Calculated properties

monoclinic IrSnTe (iridium tin telluride) (P2$_{1}$/c) by DFT-r2SCAN => lowest zone-centre optic mode frequency (negative when imaginary) 70.61 cm⁻¹
trigonal Ni-Co-Cu compound Ni$_{3}$Co$_{2}$Cu (P-3m1) by DFT-r2SCAN => lowest zone-centre optic mode frequency (negative when imaginary) 135.7 cm⁻¹
tetragonal sodium tetrachloroindate (I-4) by DFT-HSE06 (remark: doubtful: it relaxed to a cell whose proportions differ from the given one's by over 8%) => lowest zone-centre optic mode frequency (negative when imaginary) 36.38 cm⁻¹
purple plague (AuAl2) (Fm-3m), +2.4% biaxial strain in the (001) plane by SevenNet-l3i5 (machine-learned potential) => lowest zone-centre optic mode frequency (negative when imaginary) 182.1 cm⁻¹
tetragonal CsLiCdSe$_{2}$ (cesium lithium cadmium selenide) (I-4m2) by PET-OMat-S (machine-learned potential) => lowest zone-centre optic mode frequency (negative when imaginary) 41.70 cm⁻¹
Pt4BP (P4/mmm) by DFT-PBEsol => lowest zone-centre optic mode frequency (negative when imaginary) 27.43 cm⁻¹
CaBiSe3 (C2/m), on the lattice of BaBiSe3 by PET-OMat-S (machine-learned potential) => lowest zone-centre optic mode frequency (negative when imaginary) -42.36 cm⁻¹
tetragonal PbHgS$_{2}$ (lead mercury sulfide) (P4/mmm) by DFT (LDA) => lowest zone-centre optic mode frequency (negative when imaginary) 35.26 cm⁻¹
elemental silicon-III, P = 2 GPa by SG4 => lowest zone-centre optic mode frequency (negative when imaginary) 125.4 cm⁻¹
rhombohedral In$_{2}$Ga$_{5}$N$_{7}$ (indium gallium nitride) (R3m) by MACE-MPA-0 (machine-learned potential) => lowest zone-centre optic mode frequency (negative when imaginary) 45.84 cm⁻¹
tetragonal Ge1 Te4 Zn2 (I-42m) by MACE-MPA-0+D3(BJ) (machine-learned potential) => lowest zone-centre optic mode frequency (negative when imaginary) 52.32 cm⁻¹
tetragonal Ag1 B2 Cu1 S4 (I-4), +1.2% isotropic strain within the (100) plane by DFT-PBEsol => lowest zone-centre optic mode frequency (negative when imaginary) 65.09 cm⁻¹